Simulation summary

Calculations on HgLiPtV (F4̄3m) with r2SCAN+rVV10 yield a conventional cell volume of 239.3 Å³ and a number of atoms in the cell of 16. Calculations on As₂CrVZr₂ (Pmc2₁) with r2SCAN meta-GGA yield a conventional cell volume of 202.0 Å³ and a number of formula units Z of 2. Calculations on Hf₂N₂Se (P3̄m1) with r2SCAN meta-GGA yield a conventional cell volume (Z = 1) of 74.85 Å³. Calculations on AlGa₅N₂Sb₄ (C2) with DFT (PBEsol) yield a conventional cell volume of 503.0 Å³ and a number of formula units Z of 2. With HSEsol, we obtain for BeMgP₄Si₂ (Pc) a conventional cell volume (16 atoms) of 294.7 Å³. With optB86b-vdW, we obtain for Br₆NaO₂Os₂ (Immm) a conventional cell volume (22 atoms) of 508.0 Å³. With r2SCAN+U, we obtain for Cr₂F₁₁FrRa₂ (I4/mmm) a conventional cell volume of 585.0 Å³ and a number of formula units Z of 2. Calculations on AuNaORb₂ (P4/mmm) with DFT (PBEsol) yield a conventional cell volume (5 atoms) of 139.5 Å³. With r2SCAN meta-GGA, we obtain for AgCoS₂ (R3̄m) a conventional cell volume (hexagonal axes, Z = 3) of 205.9 Å³. Calculations on Ti3VTe6 (R-3) with DFT (PBEsol) yield a conventional cell volume (hexagonal axes, 30 atoms) of 701.5 Å³ and a volume per atom of 23.38 Å³. With DFT (PBE), we obtain for CrPt₂Si₃ (Pmc2₁) a conventional cell volume (12 atoms) of 169.4 Å³ and a volume per atom of 14.12 Å³. With PET-MAD-S 1.6 (machine-learned potential), we obtain for AgCaLaMg (P4mm) a conventional cell volume (Z = 1) of 115.3 Å³. With HSE06 hybrid DFT, we obtain for AlGaIn₂P₄ (R3m) a conventional cell volume (hexagonal axes) of 552.1 Å³ and a number of atoms in the cell of 24. With PET-OMAD-S (machine-learned potential), we obtain for GeIr (P6₃/mmc) a conventional cell volume of 63.81 Å³ and a number of formula units Z of 2. Calculations on Eu₂F₂P (P3̄m1) with DFT (PBE) yield a conventional cell volume (Z = 1) of 100.5 Å³. With DFT (PBEsol), we obtain for C15 TaV2 (Fd-3m) a conventional cell volume of 350.6 Å³ and a number of atoms in the cell of 24.